Computed values

Task: estimate the DFT-r2SCAN result for a (100)-oriented A15 AlV₃ surface (outermost layer half a plane of V, subsurface V₂Al).
Answer: scalar surface stress ½ Tr f (positive if tensile) 1.4 N/m

Task: estimate the DFT-r2SCAN result for H-terminated diamond (110) contacted by Er₃Si₅.
Answer: interfacial energy per unit area (γ_int) 0.10 J m⁻²

Task: estimate the HLE17 result for InCrO2 (R-3m) (remark: doubtful).
Answer: spin polarization ratio near the Fermi energy 20.46 %

Q: What does r2SCAN+rVV10 give for At₃Br₄K₈ (#12)?
A: The interstitial electron count per f.u. is 0.51.